Simulation summary

- Rb2Nd2PaS6 [C2/m]: r²SCAN+rVV10 absolute local spin moment on Pa with SOC included and 4f moments omitted 0.86 μ_B, total spin magnetization (SOC included, 4f moments excluded) 0.95 μB per formula unit